Task: estimate the r2SCAN with HSE06 band edges result for a K antisite on the Cd site (K$_{Cd}$) in rhombohedral K$_{2}$Cd(SeO$_{3}$)$_{2}$ [R$\bar{3}$m, no. 166] (remark: further charges may be stable).
Answer: unpaired electron count at charge 0 1 and unpaired electron count at charge -1 0.00